Calculated properties

Calculations on Cu2GePbS2Se2 (space group C2) with DFT-HSE06 yield a unit cell volume (16 atoms) of 366.3 Å³.
With DFT-HSE06, we obtain for Al4SnSiTe2 (space group I-4) a unit cell volume of 451.5 Å³ and a number of formula units Z of 2.
With r2SCAN+rVV10, we obtain for NbNiRb2S4 (space group Fddd) a unit cell volume (64 atoms) of 1741 Å³.
With DFT-r2SCAN, we obtain for Lu4O9Sr3 (space group R32) a unit cell volume (hexagonal axes, Z = 3) of 734.9 Å³.
With DFT-PBE, we obtain for FeB-type lanthanum monosilicide (space group Pnma) a unit cell volume of 205.2 Å³, a number of formula units Z of 4 and a volume per atom of 25.65 Å³.
Calculations on CuMo6Pt (space group Pm-3) with MACE-MPA-0 (machine-learned potential) yield a unit cell volume of 123.6 Å³, a number of formula units Z of 1 and a volume per atom of 15.45 Å³.
With DFT-HSE06, we obtain for Hf3OTa (space group Pm-3m) a unit cell volume (Z = 1) of 87.63 Å³.
Calculations on AuCs3K2Sb2 (space group R-3m) with rVV10 yield a unit cell volume (hexagonal axes) of 994.9 Å³ and a number of atoms in the cell of 24.
With DFT-PBE, we obtain for Ba2Ru (space group Fm-3m) a unit cell volume of 419.5 Å³, a number of formula units Z of 4 and a volume per atom of 34.96 Å³.
Calculations on SrNiGa3 (space group I4mm) with DFT-r2SCAN yield a unit cell volume of 191.2 Å³ and a number of atoms in the cell of 10.
Calculations on AgMo9NaSe11Tl2 (space group P-1) with DFT-HSE06 yield a unit cell volume (Z = 2) of 1079 Å³ and a volume per atom of 22.47 Å³.
Calculations on CaNiSi2 (space group P63/mmc) with MACE-MPA-0 (machine-learned potential) yield a unit cell volume (8 atoms) of 139.2 Å³.
Calculations on Pb3Hf2O7 (space group I4/mmm) with DFT-HSE06 yield a unit cell volume of 357.8 Å³, a number of atoms in the cell of 24 and a volume per atom of 14.91 Å³.
Calculations on LiNaNb2O6 (space group R3) with DFT (LDA) yield a unit cell volume (hexagonal axes) of 342.3 Å³ and a number of formula units Z of 3.
Calculations on C9H6Cd2Cl3N7 (space group P21) with r2SCAN+rVV10 yield a unit cell volume of 703.6 Å³ and a number of atoms in the cell of 54.
With DFT-r2SCAN, we obtain for Au4LaSn6 (space group I-42m) a unit cell volume (Z = 2) of 567.2 Å³.
With r2SCAN+SOC, we obtain for C2InSnTa4 (space group P-6m2) a unit cell volume of 124.6 Å³ and a number of atoms in the cell of 8.
Calculations on CuAg3In (space group Cm) with PET-OMAD-S (machine-learned potential) yield a unit cell volume of 164.5 Å³ and a number of atoms in the cell of 10.
Calculations on AsKNi (space group P4/nmm) with r2SCAN+rVV10 yield a unit cell volume of 127.9 Å³, a number of atoms in the cell of 6 and a volume per atom of 21.32 Å³.
Calculations on LaNiO3 (space group Pm-3m) with r2SCAN+U yield a unit cell volume of 56.20 Å³ and a number of formula units Z of 1.
Calculations on AgBaSbSe3 (space group P21/m) with SevenNet-l3i5 (machine-learned potential) yield a unit cell volume of 345.6 Å³, a number of atoms in the cell of 12 and a volume per atom of 28.80 Å³.
Calculations on As2In4NSb (space group P3m1) with DFT-r2SCAN yield a unit cell volume of 212.3 Å³ and a number of formula units Z of 1.
With PET-OMat-S (machine-learned potential), we obtain for La2TiAlSe6 (space group Fm-3m) a unit cell volume of 976.7 Å³ and a number of atoms in the cell of 40.
With MACE-MPA-0 (machine-learned potential), we obtain for AsCa3Sb (space group Pm-3m) a unit cell volume (5 atoms) of 163.7 Å³.
Calculations on BeCsP (space group P-6m2) with DFT (LDA) yield a unit cell volume of 67.73 Å³ and a number of atoms in the cell of 3.
Calculations on LaLu3O6 (space group Pmn21) with DFT-r2SCAN yield a unit cell volume of 259.0 Å³, a number of formula units Z of 2 and a volume per atom of 12.95 Å³.
With rev-vdW-DF2, we obtain for RhZr3Te2 (space group P4mm) a unit cell volume (Z = 1) of 136.9 Å³ and a volume per atom of 22.81 Å³.
Calculations on AsO2Y2 (space group I4/mmm) with DFT-r2SCAN yield a unit cell volume (10 atoms) of 181.7 Å³ and a volume per atom of 18.17 Å³.
Calculations on Sc5O6 (space group C2/m) with r2SCAN+rVV10 yield a unit cell volume (Z = 2) of 252.3 Å³.
With MACE-MPA-0+D3(BJ) (machine-learned potential), we obtain for BiSbSeTe2 (space group C2/m) a unit cell volume (Z = 4) of 622.3 Å³ and a volume per atom of 31.12 Å³.
With DFT-r2SCAN, we obtain for AgAu2In3Lu3 (space group P-62m) a unit cell volume (Z = 1) of 196.4 Å³.
Calculations on F6IrNO2 (space group Cmmm) with HSE06+D3 yield a unit cell volume (Z = 2) of 272.4 Å³.